Simulation summary

## FeCl₂F₂ (space group No. 65)
r2SCAN+U+rVV10 shifted to the HSE06 gap results
refractive index at 589 nm (along a): 1.63
refractive index at 589 nm (along b): 2.04
refractive index at 589 nm (along c): 8.50

## GeOF₂ (space group No. 12)
r2SCAN+rVV10 shifted to the HSE06 gap results
refractive index at 589 nm (along c): 1.52
refractive index at 589 nm (perpendicular to the bc plane): 1.54
refractive index at 589 nm (along b): 1.59